DFT results

Crystal, Symmetry, Case, Functional, Remark, Surface formation energy [J m-2]
DyCd, "Pm-3m, cubic", (111) facet, r2SCAN, -, 1.20
TiP, "P63/mmc, hexagonal", (10-12) facet, r2SCAN, -, 1.73
MgNi4O5(O2)2, "P2/c, monoclinic", "(010) facet, outermost layer 2 O, subsurface 2 O and Mg", r2SCAN, -, 0.29
YPdGa2, "Cmcm, orthorhombic", "(001) facet, outermost layer Ga, subsurface YPd", r2SCAN, -, 1.47
LuAgTe2, P-421m, "(100) surface, 3.4 Å film", HSE06, -, 0.50
Ho2ScHfRe6Os2, P3m1, (10-11) surface, r2SCAN, -, 2.64
Ca2InPN4, "Pmn21, orthorhombic", (210) facet, r2SCAN, -, 0.92
LaInSe2, "Amm2, orthorhombic", (111) facet, r²SCAN+rVV10, may be polar, 0.69
VGaO3, "Cmcm, orthorhombic", "(110) facet, film thickness 9.0 Å", PBEsol, not the ground state, 1.03
Cd2InSbS2, "Imm2, orthorhombic", (100) facet, r2SCAN, -, 0.41
Ba4O(O2)3, "P4mm, tetragonal", (001) facet, r2SCAN, -, 0.40
L21 AgAuZn2, -, (110) facet, r2SCAN, -, 0.95
Sc(H2PO4)3, "R3c, rhombohedral", (10-10) facet, r²SCAN+rVV10, -, 0.31
ScAl3O6, "R3, rhombohedral", (01-15) facet, r2SCAN, -, 1.88
PuRh3, Pm-3m, "(111) surface, 6.8 Å film", r2SCAN, doubtful, 1.86
cubic perovskite BaVO3, -, (210) facet, r2SCAN, perhaps lowered by a distortion, 0.73
Ni3Ge, I4/mmm, "(100) surface, 9.0 Å film", rev-vdW-DF2, doubtful: it includes the strain energy of another functional's geometry, 2.06
NaAlSi2N4, I-4, (103) surface, r2SCAN, may be polar, 1.99
Ta4PtZn2, "Cmmm, orthorhombic", (010) facet, r2SCAN, -, 2.45
HoRh3Si7, "R-3c, rhombohedral", (21-31) facet, r²SCAN+rVV10, -, 1.85
Ga2BiP, "I-42d, tetragonal", (102) facet, r2SCAN, -, 0.57
Cd16Zn15InPTe31, "Cm, monoclinic", (11-1) facet, r2SCAN, -, 0.29
ZrAl31Bi16Sb16, C2, (210) surface, r²SCAN+rVV10, -, 0.65
KBaBi, "P63/mmc, hexagonal", (11-24) facet, r2SCAN, -, 0.38